Calculated properties

Crystal & Symmetry & System & Theory & Remark & Result \\
\hline
ZrPd$_{6}$Al & P4/mmm & - & r2SCAN meta-GGA & - & computed electronic band gap 0.00 eV \\
AlGeSe & R-3m & - & HSE06 hybrid DFT & - & computed smallest direct band-gap energy E$_{g}$,dir 1.40 eV; ρ 3.79 g/cm³; E$_{hull}$ (compound itself excluded from the hull) 3 meV atom⁻¹ \\
Cd2OSe & Cmc21 & - & r2SCAN meta-GGA & without LO-TO splitting & highest optical phonon frequency at Γ 451 cm^-1 \\
YPaS$_{4}$ & C2/m & 600 K & r2SCAN+rVV10 & - & median group speed of heat-carrying modes in the direction of best heat conduction 2.5 km/s; τ$_{median}$ of heat carriers along the axis of largest κ 6.8 ps \\
Rb2RaU2O7 & I4/mmm & - & r2SCAN+U & - & principal component of the electric field gradient at the rubidium site -1.46 ×10²¹ V/m²; asymmetry parameter of the electric field gradient at Rb 0.00; absolute value of the nuclear quadrupole coupling constant of rubidium 4.72 MHz; highest NQR transition frequency for Rb 2.36 MHz; principal component of the electric field gradient at the radium site -3.60 ×10²¹ V/m²; asymmetry parameter of the electric field gradient at Ra 0.00 \\
CaMnTeO$_{6}$ & P312 & - & r2SCAN+U & - & dν/dP of the highest-wavenumber mode 4.7 cm-1/GPa; mode Grüneisen parameter γ of the highest optical phonon 0.71; minimum phonon Gruneisen parameter with a low-frequency cutoff of 50 cm-1 -0.25; K 106 GPa \\
YSb$_{3}$O$_{9}$ & Cmcm & - & r2SCAN meta-GGA & - & elastic stiffness C44 70.7 GPa; elastic stiffness C55 10.5 GPa; elastic stiffness C66 58.3 GPa \\
RbBaPaS$_{4}$ & I4mm & - & r2SCAN+rVV10 & - & formation energy -1.98 eV/atom \\
Ag2CoF6 & P42/mnm & - & r2SCAN meta-GGA & - & volume 13.8 A^3/atom \\
Sr$_{2}$Pd$_{6}$GaP & R-3m & - & r2SCAN meta-GGA & - & interband ε$_{2}$ at 0.5 eV 52; interband ε$_{2}$ at 0.75 eV 55; interband ε$_{2}$ at 1 eV 35; interband ε$_{2}$ at 1.25 eV 26; interband ε$_{2}$ at 1.5 eV 19; interband ε$_{2}$ at 2 eV 16 \\
CuZnTi(PO$_{4}$)$_{3}$ & R3c & neutral missing O atom (v$_{O}$), Wyck. 18b, frac. coords. 0.13 0.47 0.12, O-rich environment & r2SCAN meta-GGA & - & change in total magnetic moment 0.0 μB \\
BiNbO4 & C2/c & +1% biaxial strain in the (001) plane & MACE-MPA-0 (machine-learned potential) & - & lowest optical-branch frequency at the BZ center (negative for an imaginary mode) 62.79 cm^-1 \\